Formula	Space group	Method	r2SCAN-calculated gap in the absence of spin-orbit effects [eV]
C6H14Bi2I8N2O4S2	P2_1, no. 4	r2SCAN meta-GGA	2.75
RbNa2BS3	Pmmn, no. 59	r2SCAN meta-GGA	2.85
GaGeS3	C2/m	r2SCAN meta-GGA	1.67
Rb4Cu2BiSb	Amm2, no. 38	r2SCAN meta-GGA	1.22
YPaGe2O8	I-4m2, no. 119	r2SCAN meta-GGA	3.58
FeSeS	Pmn21	r2SCAN meta-GGA	1.01